Simulation summary

Q: What does r2SCAN+rVV10 give for Fd-3m MgRh2O4(110) on Pm-3m BaSnO3(110), fit 2?
A: The work of separation is 2.92 J/m², the shortest distance across is 1.92 Å and the interface dipole is 0.309 eV.